DFT results

crystal & symmetry & theory & result & measured \\
\hline
chalcopyrite LiInSe$_2$ & - & HSE06 & calculated minimum direct energy gap 2.61 eV & LiInSe2 (orthorhombic, Pna21): band gap = 2.86 eV (direct) \\
Sr$_2$HgSbP & No. 36 & HSE06 & calculated band-gap energy 0.5 eV & - \\
15R-SiC & R3m & r2SCAN & elastic compliance sum S$_{11}$ + S$_{12}$ at 0 K 1.64 1/TPa; S$_{13}$ at 0 K -0.14 1/TPa; S$_{33}$ at 0 K 1.80 1/TPa & - \\
BeCd$_5$S$_4$Se$_2$ & No. 8 & HSE06 & calculated band-gap energy 2.1 eV & - \\
KGaP2O7 & P2_1/c & r²SCAN shifted to the HSE06 gap & direct absorption onset at α = 1 μm⁻¹ 7.67 eV; calculated blueshift of the absorption onset from the bandgap 0.98 eV; direct absorption onset at α = 10 μm⁻¹ 8.46 eV; α$_{dir}$(589 nm) 0.00 per μm; ideal solar cell efficiency for a 0.5 μm thick absorber with direct absorption only 0.0 % & - \\
Y8Ge5P & I-4 & r2SCAN & bare intraband plasma frequency ħω_p 1.53 eV; minimum Drude plasma frequency over polarization directions 1.46 eV; lowest plasmon excitation energy 15.04 eV; solar absorptance of an opaque sample 54 %; fraction of daylight transmitted by a 10-nm-thick film 32 %; hyperbolic bandwidth 0.00 eV & - \\
Co$_6$RhPt & No. 51 & PBEsol+DMFT at 600 K with a fixed double counting, paramagnetic & gap in the paramagnetic DMFT spectral function 0.0 eV; DMFT mass renormalization 2.10; Sommerfeld coefficient γ per formula unit from DMFT 121.2 mJ/(mol K²); largest unscreened (instantaneous) local moment along one axis within DMFT 1.67 μB; maximum persistent local moment μ$_{loc}$ (one Cartesian component, paramagnetic DMFT) 0.90 μB & - \\
Ag$_2$GaAlSe$_4$ & No. 82 & r²SCAN with spin–orbit coupling & undoped electrical conductivity over relaxation time at 900 K 0.0021 ×10¹⁸ per Ω m s & - \\